First-principles data

crystal	theory	result
P-6m2 WN(10-10) on I41md NbP(001), fit 2	r2SCAN+rVV10	shortest interfacial contact distance 2.06 angstrom
cubic C (111)/MgO (100)	r2SCAN+rVV10	shortest interfacial contact distance 1.48 angstrom
Na (110)/tetragonal GeO₂ (110)	r2SCAN+rVV10	shortest interfacial contact distance 2.22 angstrom; interface dipole potential step ΔV -3.89 eV
WSi₂ (101)/MnO₂ (110)	r2SCAN+rVV10	shortest interfacial contact distance 1.64 angstrom; interface dipole potential step ΔV -1.91 eV
Fd-3m YPt2(110) on Fd-3m Ge(110)	r2SCAN+rVV10	shortest interfacial contact distance 2.44 angstrom; interface dipole potential step ΔV -0.465 eV
NbAs (001)/NiSi (001)	r2SCAN+rVV10	shortest interfacial contact distance 2.44 angstrom
Fm-3m CoSi2(110) on Amm2 BaTiO3(100)	r2SCAN+rVV10	shortest interfacial contact distance 1.72 angstrom; interface dipole potential step ΔV 0.73 eV
NiAl (110)/Rb₂Te (110)	r2SCAN+rVV10	shortest interfacial contact distance 2.75 angstrom; interface dipole potential step ΔV 3.00 eV
ZrTe₂ (0001)/tetragonal BaTiO₃ (100)	r2SCAN+rVV10	shortest interfacial contact distance 3.46 angstrom; interface dipole potential step ΔV 1.80 eV
hexagonal C (0001)/CdTe (110)	r2SCAN+rVV10	shortest interfacial contact distance 3.63 angstrom; interface dipole potential step ΔV -0.202 eV
Yb (100)/BaMoO₄ (001)	r2SCAN+rVV10	shortest interfacial contact distance 2.20 angstrom; interface dipole potential step ΔV -0.162 eV
SrTiO₃ (100)/Cu₃NbS₄ (100)	r2SCAN+rVV10	shortest interfacial contact distance 1.82 angstrom
hexagonal La (0001)/cubic LaAlO₃ (110)	r2SCAN+rVV10	shortest interfacial contact distance 2.45 angstrom; interface dipole potential step ΔV 0.30 eV
I-42d SiO2(110) on Pmc21 InGaN2(010) [wurtzite (10-10)]	r2SCAN+rVV10	shortest interfacial contact distance 1.71 angstrom
Ir₂P (111)/SrTe (100)	r2SCAN+rVV10	shortest interfacial contact distance 2.70 angstrom; interface dipole potential step ΔV 1.70 eV
AuZn (110)/WS₂ (0001)	r2SCAN+rVV10	shortest interfacial contact distance 2.84 angstrom; interface dipole potential step ΔV 0.48 eV
I4/mmm MoSi2(001) on R3m GeTe(11-20)	r2SCAN+rVV10	shortest interfacial contact distance 2.37 angstrom; interface dipole potential step ΔV -0.10 eV
hexagonal La (0001)/MgO₂H₂ (0001)	r2SCAN+rVV10	shortest interfacial contact distance 2.53 angstrom; interface dipole potential step ΔV 3.09 eV
BaNbO₃ (100)/InSe (0001) [P6̄m2]	r2SCAN+rVV10	shortest interfacial contact distance 3.10 angstrom; interface dipole potential step ΔV -2.14 eV
Ir (100)/LaN (100)	r2SCAN+rVV10	shortest interfacial contact distance 2.13 angstrom; interface dipole potential step ΔV 3.09 eV
BiFeO₃ (112̄0)/Ge (110)	r2SCAN+rVV10	shortest interfacial contact distance 1.83 angstrom
PtSi (011)/Bi₂O₂Te (112)	r2SCAN+rVV10	shortest interfacial contact distance 1.65 angstrom
YPd₃ (110)/YScO₃ (001)	r2SCAN+rVV10	shortest interfacial contact distance 2.17 angstrom
Fm-3m NbN(100) on Fm-3m MnS(100)	r2SCAN+rVV10	shortest interfacial contact distance 2.11 angstrom; interface dipole potential step ΔV -0.871 eV
CoSi₂ (111)/CuGaSe₂ (101)	r2SCAN+rVV10	shortest interfacial contact distance 2.32 angstrom; interface dipole potential step ΔV 0.42 eV
NiB (111)/MnTe (101̄2)	r2SCAN+rVV10	shortest interfacial contact distance 2.27 angstrom; interface dipole potential step ΔV 0.922 eV
Ni₂Si (101)/RbLaSe₂ (0001)	r2SCAN+rVV10	shortest interfacial contact distance 3.25 angstrom; interface dipole potential step ΔV 2.44 eV
B₁₃C₂ (011̄5)/AlP (110)	r2SCAN+rVV10	shortest interfacial contact distance 1.90 angstrom; interface dipole potential step ΔV 0.649 eV
Rh (100)/4H SiC (101̄0)	r2SCAN+rVV10	shortest interfacial contact distance 2.00 angstrom; interface dipole potential step ΔV -0.0547 eV
1T'-MoTe₂ (001)/BaSnF₆ (112̄0)	r2SCAN+rVV10	shortest interfacial contact distance 3.04 angstrom; interface dipole potential step ΔV -0.143 eV
Ru₄Si₃ (001)/Cs₂O (0001)	r2SCAN+rVV10	shortest interfacial contact distance 3.19 angstrom; interface dipole potential step ΔV 3.07 eV
P4/mmm FePt(100) on P42/nmc HfO2(001)	r2SCAN+rVV10	shortest interfacial contact distance 1.98 angstrom; interface dipole potential step ΔV -0.587 eV